{"compound": "BaZnGaSi2", "space_group": "I-4m2, no. 119", "method": "DFT (PBEsol)", "unit cell volume [Å³]": 203.1, "number of formula units Z": 2}
{"compound": "NiP2O7", "space_group": "P-1", "method": "r2SCAN+U", "unit cell volume [Å³]": 224.0, "number of atoms in the cell": 20, "volume per atom [Å³]": 11.20}
{"compound": "Cr2CN", "space_group": "Ama2", "method": "PET-OMat-S (machine-learned potential)", "unit cell volume (32 atoms) [Å³]": 264.6}
{"compound": "K2VBr6", "space_group": "C2/m, no. 12", "method": "DFT (PBEsol)", "unit cell volume (Z = 2) [Å³]": 525.9}
{"compound": "Sc2Au3In5", "space_group": "Cmc21, no. 36", "method": "DFT (r2SCAN)", "unit cell volume [Å³]": 864.4, "number of formula units Z": 4}
{"compound": "RbMnBr3", "space_group": "Pm-3m, no. 221", "method": "DFT (r2SCAN)", "unit cell volume [Å³]": 151.8, "number of formula units Z": 1}
{"compound": "HfMnGe", "space_group": "P-62m", "method": "PET-OMat-S (machine-learned potential)", "unit cell volume [Å³]": 143.3, "number of formula units Z": 3}
{"compound": "La2Zn4AlGa3", "space_group": "C222, no. 21", "method": "r2SCAN+SOC", "unit cell volume (20 atoms) [Å³]": 390.7}
{"compound": "Zn4SSe2Te", "space_group": "I-4, no. 82", "method": "DFT (PBE)", "unit cell volume [Å³]": 385.2, "number of formula units Z": 2}
{"compound": "Mo4WRu3", "space_group": "P4/mmm, no. 123", "method": "DFT (r2SCAN)", "unit cell volume (Z = 1) [Å³]": 120.6}
{"compound": "Mg2Cd3S5", "space_group": "I-4m2", "method": "DFT (PBEsol)", "unit cell volume [Å³]": 476.1, "number of formula units Z": 2}
{"compound": "Sn2Te", "space_group": "P63/mmc, no. 194", "method": "PET-OMat-S (machine-learned potential)", "unit cell volume (Z = 2) [Å³]": 186.5, "volume per atom [Å³]": 31.08}
{"compound": "CaSnZn2O4", "space_group": "Pmm2, no. 25", "method": "hybrid DFT (HSE06)", "unit cell volume (Z = 1) [Å³]": 130.0}
{"compound": "LuGa2Ge2", "space_group": "I4/mmm, no. 139", "method": "PET-OMAD-S (machine-learned potential)", "unit cell volume [Å³]": 198.4, "number of atoms in the cell": 10}
{"compound": "BaMgAuGa2", "space_group": "Imm2", "method": "DFT (r2SCAN)", "unit cell volume [Å³]": 236.5, "number of atoms in the cell": 10, "volume per atom [Å³]": 23.65}
{"compound": "Hf4TiRh3", "space_group": "Pmmm, no. 47", "method": "DFT (r2SCAN)", "unit cell volume [Å³]": 141.7, "number of formula units Z": 1, "volume per atom [Å³]": 17.71}